Calculated properties

PET-MAD-S 1.6 (machine-learned potential) gives CHf₂Mg (space group R3m) a unit cell volume (hexagonal axes) of 216.2 Å³ and a number of formula units Z of 3. MACE-MPA-0 (machine-learned potential) predicts that K2TiCl5 (space group P4/mmm) has a unit cell volume of 241.0 Å³ and a number of formula units Z of 1. PET-MAD-S 1.6 (machine-learned potential) gives AgCu₂I₄ (space group P4̄2m) a unit cell volume of 226.2 Å³ and a number of formula units Z of 1. GFN1-xTB (tight binding) gives CoS₆Ti₃ (space group R3̄) (remark: doubtful: it relaxed to a cell whose proportions differ from the given one's by over 8%) a unit cell volume (hexagonal axes, Z = 3) of 483.4 Å³ and a volume per atom of 16.11 Å³. r²SCAN predicts that HgO₃Zn₂ (space group Fdd2) has a unit cell volume of 1289 Å³ and a number of atoms in the cell of 96. PET-OMat-S (machine-learned potential) predicts that Ba₂S₃ (space group P1̄) has a unit cell volume of 154.0 Å³ and a number of formula units Z of 1. r²SCAN predicts that rock-salt TlBr (space group Fm-3m) has a unit cell volume (8 atoms) of 298.6 Å³. HSE06 predicts that GeLi₂S₄Sn (space group Cm) has a unit cell volume of 345.2 Å³, a number of formula units Z of 2 and a volume per atom of 21.57 Å³.